r2SCAN+rVV10 gives Lu2CdTe4 in Fd-3m an E_form of -1.25 eV atom⁻¹.